CaPb2Br6 (P-62m) by r2SCAN meta-GGA → volume 28.6 Å³ per atom